Calculated properties

ordered Ga<sub>0.25</sub>Al<sub>0.75</sub>As (P-43m, cubic), in the InAl<sub>3</sub>As<sub>4</sub> lattice; DFT-PBEsol; mean nearest-neighbour (NN) spacing 2.501 angstrom; mean bond length between the Ga site and its 4 nearest neighbours 2.509 angstrom
NaLuO<sub>2</sub> (sodium lutetium oxide) (R-3m, rhombohedral); DFT-r2SCAN; ΔH<sub>f</sub> -3.06 eV/atom
Co<sub>2</sub>VN<sub>3</sub> (cobalt vanadium nitride) (Cmc2<sub>1</sub>, orthorhombic); DFT-r2SCAN; maximum on-site magnetic moment 2.03 Bohr magnetons; saturation magnetic polarisation J<sub>s</sub> 0.00 T; magnetic energy difference ΔE = E<sub>other</sub> − E<sub>FM</sub> (lowest-energy other order) -162 meV per magnetic atom
Ti3Co3Ge2Si (P3), Pb substituting for Ge (next to 6 Co and 3 Ti), 1 in 6; DFT-r2SCAN; substitutional energy 2.21 eV
LuMn6GaGe5 (P-6m2), double counting: fixed, kelvin: 600; PBEsol+DMFT at 600 K with a fixed double counting; share of the density of states projected onto magnetic ions at the poorer gap edge in dynamical mean-field theory (0 if there is no gap or a wide band sets it) 0.0 %
rutile magnesium fluoride (P4<sub>2</sub>/mnm, tetragonal); DFT-PBEsol; C33 195.6 GPa; C44 51.93 GPa; polycrystalline Poisson's ratio ν (Hill average) 0.280; polycrystalline longitudinal sound velocity 7.260 km s⁻¹; speed of sound (shear waves, polycrystal) 4.014 km s⁻¹; Debye temperature from elastic constants 599.2 K; vs experiment: C33 201 GPa (single crystal), C44 56.5 GPa (single crystal), Poisson's ratio 0.269, longitudinal speed of sound 7.41 km/s (rutile, polycrystal, 298 K, ultrasonic pulse), transverse speed of sound 4.164 km/s (rutile, polycrystal, 298 K, ultrasonic pulse), Debye temperature 535 K (tetragonal, single crystal)
La-Pd-Al compound La<sub>3</sub>Pd<sub>2</sub>Al<sub>7</sub> (R-3m, rhombohedral); linear response in PBEsol; electron-phonon coupling parameter λ<sub>el</sub>-ph 0.47
α-PbF2 (Pnma); DFT-r2SCAN; calculated density 8.50 g cm⁻³; energy relative to competing phases -196 meV atom⁻¹; energy of cohesion 4.08 eV/atom; vs experiment: density 8.445 g/cm³ (orthorhombic), cohesive energy 244.2 kcal/mol, or 3.53 eV per atom (PbCl2 type)